Calculated properties

Sr2AgIn4Al3 (P-4m2) by DFT-r2SCAN → interband imaginary permittivity ε″ at 3 eV 16, interband imaginary permittivity ε″ at 5 eV 4.1
BaZnTe₂O₇ (Ama2, #40), -3% biaxial strain in the (001) plane by MACE-MPA-0 (machine-learned potential) (remark: without LO-TO splitting) → ω_max(Γ) 765 cm-1